Q: What does r2SCAN give for YSc3As3S (space group Amm2)?
A: The conventional cell volume (Z = 2) is 333.4 Å³.